MgHf$_{12}$Al$_3$ in P4/mmm, neutral Mg antisite on the Al site ($\mathrm{Mg_{Al}}$) (site 1 of 2), 32-atom cell | r2SCAN | electronic DOS in a window of about ±0.4 eV centered on the Fermi energy 0.754 states/eV per atom
Au$_6$Sn$_5$ in C2/c, +1.5% biaxial strain in the (001) plane | AM05 | electronic DOS in a window of about ±0.4 eV centered on the Fermi energy 0.383 states/eV per atom
rock-salt HfN | vdW-DF2 | electronic DOS in a window of about ±0.4 eV centered on the Fermi energy 0.332 states/eV per atom
Ni3Si in Pm-3m, Pt substituting for Ni, 1 in 24 | HSE06 | electronic DOS in a window of about ±0.4 eV centered on the Fermi energy 0.375 states/eV per atom
YCoAl$_5$ in P4/mmm | PBEsol | electronic DOS in a window of about ±0.4 eV centered on the Fermi energy 0.308 states/eV per atom | Hill shear modulus 75.37 GPa | Hill-averaged Young's modulus 180.5 GPa | C$_{11}$ 209.5 GPa | C$_{12}$ 43.31 GPa | C$_{13}$ 43.88 GPa
ZrTi$_3$Ag$_2$Cu$_2$ in I4mm | BEEF-vdW | electronic DOS in a window of about ±0.4 eV centered on the Fermi energy 0.680 states/eV per atom | mixing enthalpy with respect to P4mm Ti$_2$AgCu and P4mm Zr$_2$AgCu 15.77 meV atom⁻¹
Fe3Pt in Pm-3n, neutral Fe vacancy, 32-atom cell | TASK | electronic DOS in a window of about ±0.4 eV centered on the Fermi energy 0.496 states/eV per atom | spin polarization near E$_F$ -50.13 % | net magnetic moment of the simulation cell (spin only) 73.75 μB | largest on-site spin moment 3.273 μB
Sc$_6$CoNi in Fmmm | BEEF-vdW | electronic DOS in a window of about ±0.4 eV centered on the Fermi energy 1.386 states/eV per atom